{"formula": "gamma-TeO2", "case": "(0 0 1)-oriented surface, terminated by O over Te", "xc": "r2SCAN", "vertical relaxation of surface oxygen (negative towards the centre of the slab) [Å]": -0.93}
{"formula": "Nb2Pd3S8", "sg": "Pbam, #55", "case": "(1 1 0)-oriented surface, terminated by Pd over S, S and Nb", "xc": "r2SCAN", "vertical relaxation of surface palladium (negative towards the centre of the slab) [Å]": -0.07}
{"formula": "C8H7CoN3O2S2", "sg": "P-1, #2", "case": "(0 1 0)-oriented surface, terminated by H (out of HN) over H, S, a half layer of C, H (out of CH2), CHO (out of C3HO), 2 C (out of C3HO), N, CH (out of CH2), a half layer of C, H, N (out of HN) and CS", "xc": "r²SCAN+rVV10", "vertical relaxation of surface hydrogen (negative towards the centre of the slab) [Å]": -0.40}
{"formula": "Sr3Al2P4", "sg": "C2/c, #15", "case": "(1 1 0)-oriented surface, terminated by Sr over P", "xc": "r2SCAN", "vertical relaxation of surface strontium (negative towards the centre of the slab) [Å]": -0.17}
{"formula": "AgBi3O6", "sg": "P2/m", "case": "(10-1) surface, ending in half a plane of Bi over 2 O", "xc": "r2SCAN", "vertical relaxation of surface bismuth (negative towards the centre of the slab) [Å]": -0.03}
{"formula": "LuB2C2", "sg": "P4/mbm", "case": "(101) surface, ending in half a plane of Lu over BC", "xc": "r2SCAN", "vertical relaxation of surface lutetium (negative towards the centre of the slab) [Å]": -0.21}
{"formula": "Ba3Hf2O7", "sg": "I4/mmm, #139", "case": "(1 1 2)-oriented surface, terminated by Ba (out of BaO) over O (out of BaO) and 2 O", "xc": "r2SCAN", "vertical relaxation of surface barium (negative towards the centre of the slab) [Å]": -0.30}
{"formula": "Er5Ge3C", "sg": "P63/mcm, #193", "case": "(10-11)-oriented surface, terminated by a half layer of C over Er", "xc": "r2SCAN", "vertical relaxation of surface carbon (negative towards the centre of the slab) [Å]": -1.00}
{"formula": "InGeS3", "sg": "P-31m, #162", "case": "(10-13)-oriented surface, terminated by S over S, Ge (out of GeS), S (out of GeS), In, S and S", "xc": "r²SCAN+rVV10", "vertical relaxation of surface sulfur (negative towards the centre of the slab) [Å]": -0.03}
{"formula": "TiMoCu", "sg": "P4/nmm, #129", "case": "(1 0 1)-oriented surface, terminated by MoCu over Ti", "xc": "r2SCAN", "vertical relaxation of surface copper (negative towards the centre of the slab) [Å]": -0.14, "vertical relaxation of surface molybdenum (negative towards the centre of the slab) [Å]": -0.19}
{"formula": "NaUO2(BO3)", "sg": "Pbcm, #57", "case": "(1 0 1)-oriented surface, terminated by 2 O (out of NaO3) over O (out of OB), B (out of OB), NaO (out of NaO3) and U", "xc": "r2SCAN", "vertical relaxation of surface oxygen (negative towards the centre of the slab) [Å]": -0.03}
{"formula": "RbVF4·2H2O", "sg": "C2/c, #15", "case": "(1 0 0)-oriented surface, terminated by a half layer of Rb over H", "xc": "r²SCAN+U", "vertical relaxation of surface rubidium (negative towards the centre of the slab) [Å]": -0.49}
{"formula": "VF5", "sg": "Pnma, #62", "case": "(0 0 1)-oriented surface, terminated by a half layer of F over F", "xc": "r²SCAN+rVV10", "vertical relaxation of surface fluorine (negative towards the centre of the slab) [Å]": -0.16}
{"formula": "post-perovskite CaPtO3", "case": "(1 0 0)-oriented surface, terminated by CaPtO3 over CaPtO3", "xc": "r2SCAN", "vertical relaxation of surface calcium (negative towards the centre of the slab) [Å]": -0.10, "vertical relaxation of surface platinum (negative towards the centre of the slab) [Å]": 0.22}
{"formula": "ScHf6N8", "sg": "Fm-3m, #225", "case": "(1 1 1)-oriented surface, terminated by a half layer of Hf over 4 N", "xc": "r2SCAN", "vertical relaxation of surface hafnium (negative towards the centre of the slab) [Å]": -0.22}
{"formula": "Ba2Sr3InAl5", "sg": "P-6m2, #187", "case": "(0001)-oriented surface, terminated by a half layer of SrIn over Ba", "xc": "r2SCAN", "vertical relaxation of surface strontium (negative towards the centre of the slab) [Å]": 0.09, "vertical relaxation of surface indium (negative towards the centre of the slab) [Å]": -0.50}
{"formula": "TmCoSn", "sg": "Pnma, #62", "case": "(1 0 0)-oriented surface, terminated by Tm over Co", "xc": "r2SCAN", "vertical relaxation of surface thulium (negative towards the centre of the slab) [Å]": -0.27}
{"formula": "AgMg2GaSe4", "sg": "I-42m, #121", "case": "(1 0 1)-oriented surface, terminated by a half layer of Ag over Se", "xc": "r²SCAN+rVV10", "vertical relaxation of surface silver (negative towards the centre of the slab) [Å]": -1.01}
{"formula": "Heusler Cu2TiIn", "sg": "Fm-3m, #225", "case": "(1 0 0)-oriented surface, terminated by a half layer of Cu over TiIn", "xc": "r2SCAN", "vertical relaxation of surface copper (negative towards the centre of the slab) [Å]": -0.24}
{"formula": "Ca2SiSe4", "sg": "Pnma, #62", "case": "(1 0 0)-oriented surface, terminated by Ca over 2 Se", "xc": "r²SCAN+rVV10", "vertical relaxation of surface calcium (negative towards the centre of the slab) [Å]": -0.54}
{"formula": "DyCu4Au", "sg": "F-43m, #216", "case": "(1 1 0)-oriented surface, terminated by a half layer of Cu over DyCu2Au", "xc": "r2SCAN", "vertical relaxation of surface copper (negative towards the centre of the slab) [Å]": -0.17}
{"formula": "MoN2", "sg": "P-6m2, #187", "case": "(0001)-oriented surface, terminated by N over Mo", "xc": "r2SCAN", "vertical relaxation of surface nitrogen (negative towards the centre of the slab) [Å]": -0.15}
{"formula": "V2Se3", "sg": "C2/m, #12", "case": "(2 0 -1)-oriented surface, terminated by Se over Se and Se", "xc": "r²SCAN+rVV10", "vertical relaxation of surface selenium (negative towards the centre of the slab) [Å]": 0.01}
{"formula": "Bi2NiO6", "sg": "P42/mnm, #136", "case": "(0 0 1)-oriented surface, terminated by a half layer of NiO2 over BiO2", "xc": "r2SCAN", "vertical relaxation of surface nickel (negative towards the centre of the slab) [Å]": -0.18}
{"formula": "AlOCl", "sg": "Pca21, #29", "case": "(0 1 0)-oriented surface, terminated by Cl over Al", "xc": "r²SCAN+rVV10", "vertical relaxation of surface chlorine (negative towards the centre of the slab) [Å]": 0.01}
{"formula": "WO(PO4)", "sg": "Pna21, #33", "case": "(1 0 0)-oriented surface, terminated by O over P", "xc": "r²SCAN+U", "vertical relaxation of surface oxygen (negative towards the centre of the slab) [Å]": 0.06}
{"formula": "Ce5Tl3", "sg": "I4/mcm, #140", "case": "(1 0 1)-oriented surface, terminated by Ce over Tl", "xc": "r2SCAN", "vertical relaxation of surface cerium (negative towards the centre of the slab) [Å]": -0.34}
{"formula": "MgZr2Ti", "sg": "P4/mmm, #123", "case": "(1 0 0)-oriented surface, terminated by a half layer of MgTi over 2 Zr", "xc": "r2SCAN", "vertical relaxation of surface magnesium (negative towards the centre of the slab) [Å]": -0.08, "vertical relaxation of surface titanium (negative towards the centre of the slab) [Å]": -0.18}
{"formula": "ordered Hf0.25Zr0.75N", "sg": "Pm-3m, #221", "case": "(1 1 0)-oriented surface, terminated by a half layer of Zr2N2 over HfZrN2", "xc": "r2SCAN", "vertical relaxation of surface zirconium (negative towards the centre of the slab) [Å]": -0.22, "vertical relaxation of surface nitrogen (negative towards the centre of the slab) [Å]": -0.11}
{"formula": "PtZn2Ga", "sg": "P63/mmc, #194", "case": "(10-12)-oriented surface, terminated by PtZn over Zn2Ga2", "xc": "r2SCAN", "vertical relaxation of surface zinc (negative towards the centre of the slab) [Å]": -0.46, "vertical relaxation of surface platinum (negative towards the centre of the slab) [Å]": -0.34}
{"formula": "ZrIn2", "sg": "I41/amd, #141", "case": "(1 1 6)-oriented surface, terminated by ZrIn2 over ZrIn2", "xc": "r2SCAN", "vertical relaxation of surface zirconium (negative towards the centre of the slab) [Å]": -0.18}
{"formula": "Sb3Se4", "sg": "R-3m, #166", "case": "(01-12)-oriented surface, terminated by Se over Se and Sb", "xc": "r²SCAN+rVV10", "vertical relaxation of surface selenium (negative towards the centre of the slab) [Å]": -0.02}